Simulation summary

Crystal & Symmetry & System & Theory & Remark & Result \\
\hline
Ti$_{3}$Ru$_{2}$Ir & No. 139 & - & r2SCAN meta-GGA & - & volume 14.6 Å³/atom \\
BaAg$_{2}$SnSe$_{2}$S$_{2}$ & No. 5 & mobile electrons & HSE06+SOC & - & highest power factor over relaxation time (300 K) 2.3 ×10¹⁰ W/(m K² s); highest power factor over relaxation time (600 K) 7.8 ×10¹⁰ W/(m K² s); highest power factor over relaxation time (900 K) 11 ×10¹⁰ W/(m K² s) \\
BaCdO$_{2}$ & No. 62 & - & r²SCAN shifted to the HSE06 gap & - & calculated onset above band gap 0.48 eV; onset of direct absorption at 10 per μm 3.69 eV; direct absorption at 589 nm 0.00 per μm; efficiency of an ideal solar cell 0.5 μm thick by direct absorption 6.8 % \\
HfAl$_{3}$/Cd$_{2}$SeTe (110) Schottky junction & - & - & r2SCAN meta-GGA & - & interface energy 0.82 J/m² \\
Ca2Au3Bi & Pmm2 & - & r2SCAN meta-GGA & - & shear modulus 21.4 GPa; Young's modulus 57.3 GPa; Poisson ratio 0.34; density 10 g/cm³; hydrostatic bulk modulus 53.2 GPa; universal anisotropy index 0.71 \\
Nb$_{4}$Pt$_{5}$Ge$_{5}$ & No. 82 & - & r2SCAN meta-GGA & - & electrons per atom (filled shells, Ge 4p) 3.0; band centre from the valence band top (filled shells, Ge 4p) -2.79 eV \\
ordered Hg$_{0.75}$Zn$_{0.25}$Se$_{0.25}$Te$_{0.75}$ & No. 25 & +1.6% biaxial strain in the (001) plane & r2SCAN meta-GGA & - & lowest optical phonon at the zone centre (negative if imaginary) 18.81 cm⁻¹ \\
Ba$_{5}$(AsO$_{4}$)$_{2}$(SO$_{4}$)S & No. 6 & - & r2SCAN meta-GGA & - & hole mass (along b) 0.52 m_e \\
C$_{17}$H$_{17}$BrO$_{3}$ & No. 2 & - & r²SCAN+rVV10 & - & mean electron mass 6.40 m_e \\
CdClI & P21/m & sheet, 3 layers & MVS & - & surface electron affinity 3.15 eV \\
BaSi(PO$_{4}$)$_{2}$ & No. 12 & point defect $\mathrm{Al_{Si}}$ & r²SCAN with HSE06 band edges & further charges may be stable & emission width at 300 K (electron capture at charge 0) 0.94 eV \\
Sr$_{4}$GeBi & No. 15 & - & r2SCAN meta-GGA & - & site moments (Bi) 0.03 μB \\